At the r2SCAN+rVV10 level, ThNi in Pnma shows a volume of the unit cell (Z = 8) of 337.1 Å³. At the r²SCAN level, zinc metagermanate in Pnma shows a volume of the unit cell of 185.2 Å³ and a number of atoms in the cell of 20. According to optB86b-vdW, 1T-PtS2 in P-3m1 has a volume of the unit cell of 54.78 Å³ and a number of atoms in the cell of 3. At the BLYP level, AlRh6Si4 in P-6m2 shows a volume of the unit cell of 163.9 Å³ and a number of atoms in the cell of 11. At the r²SCAN level, LaAu2InO4 in P212121 shows a volume of the unit cell of 1052 Å³, a number of formula units Z of 8 and a volume per atom of 16.44 Å³. At the r²SCAN level, Hf2Ge in I4/mcm shows a volume of the unit cell of 229.4 Å³ and a number of formula units Z of 4. At the GGA-PBE level, K4Sb2O5 in Amm2 shows a volume of the unit cell (Z = 2) of 476.4 Å³. At the rSCAN level, rock-salt barium sulphide in Fm-3m shows a volume of the unit cell of 266.4 Å³, a number of atoms in the cell of 8 and a volume per atom of 33.30 Å³. At the r²SCAN level, ZrZnAl2 in P4/mmm shows a volume of the unit cell (Z = 1) of 66.85 Å³ and a volume per atom of 16.71 Å³. According to GGA-PBE, zinc-blende boron monophosphide in F-43m has a volume of the unit cell (8 atoms) of 94.08 Å³ and a volume per atom of 11.76 Å³. At the r²SCAN level, GdTiAs in I4/mmm shows a volume of the unit cell (Z = 4) of 248.2 Å³. According to DFT-LDA, Ti3Mo3Ge2Si in P-62m has a volume of the unit cell of 132.7 Å³ and a number of atoms in the cell of 9. According to GGA-PBEsol, Ta2Nb2Pt5 in Immm has a volume of the unit cell (Z = 2) of 287.8 Å³. At the MACE-MPA-0+D3(BJ) (machine-learned potential) level, CdLa2MnO6 in R-3 shows a volume of the unit cell (hexagonal axes, 30 atoms) of 391.6 Å³. According to r²SCAN, Ta4RhAl in I422 has a volume of the unit cell of 204.1 Å³ and a number of atoms in the cell of 12. At the GGA-PBEsol level, BaGd2Se3 in C2/m shows a volume of the unit cell (12 atoms) of 322.3 Å³. At the GGA-PBEsol level, Fe7Al2 in P-3m1 shows a volume of the unit cell of 102.0 Å³, a number of formula units Z of 1 and a volume per atom of 11.33 Å³. According to GGA-PBEsol, Hf2CN in R-3m has a volume of the unit cell (hexagonal axes, 12 atoms) of 141.5 Å³. According to revPBE, BaAlS2F in P4/mmm has a volume of the unit cell of 99.68 Å³, a number of atoms in the cell of 5 and a volume per atom of 19.94 Å³. At the r²SCAN level, HgCdSeTe in Pmm2 shows a volume of the unit cell of 128.8 Å³ and a number of formula units Z of 1. At the r²SCAN level, CuAlOSe in P4/nmm shows a volume of the unit cell (Z = 2) of 123.1 Å³. At the r²SCAN level, TbPo in Fm-3m shows a volume of the unit cell (Z = 4) of 263.3 Å³. At the BEEF-vdW level, BaMoOsP2 in I-4m2 shows a volume of the unit cell (Z = 2) of 208.4 Å³ and a volume per atom of 20.84 Å³. According to GGA-PBEsol, Ni2Zn in Immm has a volume of the unit cell (Z = 2) of 66.47 Å³.